Computed values

r2SCAN run on Li2SrGeSe2S2 (space group Fmm2) finished: unit cell volume = 722.8 Å³, number of atoms in the cell = 32
HSE06 run on Li3ClF6 (space group Cmmm) finished: cell volume (20 atoms) = 243.6 Å³
r2SCAN run on Y2Sc2SnSiO (space group C2/m) finished: volume of the conventional unit cell = 583.2 Å³, number of atoms in the cell = 28, volume per atom = 20.83 Å³
HSE06 run on Ti5Ir (space group Cmmm) finished: volume of the unit cell = 193.3 Å³, number of atoms in the cell = 12, volume per atom = 16.11 Å³
HSE06 run on Na2YCuSe3 (space group P63/mmc) finished: unit-cell volume = 333.9 Å³, number of formula units Z = 2
r2SCAN+rVV10 run on disodium peroxide (Na2O2) (space group R-3) finished: conventional cell volume (hexagonal axes, Z = 9) = 536.8 Å³
PBEsol run on Mg4GaSn (space group P4/mmm) finished: unit cell volume = 143.6 Å³, number of atoms in the cell = 6
PBEsol run on Pb3SrTa2Se9 (space group P-3m1) finished: unit cell volume (Z = 1) = 458.4 Å³